crystal  symmetry  theory  result
Ge2AlTaO6  R3  r2SCAN+rVV10  unit cell volume (hexagonal axes) 412.6 Å³; number of atoms in the cell 30
MoAl  Fd-3m  vdW-DF2  unit cell volume 252.9 Å³; number of formula units Z 8; volume per atom 15.81 Å³
CaTi2F10  P21/m  PBE0  unit cell volume 411.3 Å³; number of formula units Z 2; volume per atom 15.82 Å³
NaZnAs  P4/nmm  r2SCAN  unit cell volume 121.0 Å³; number of formula units Z 2; volume per atom 20.16 Å³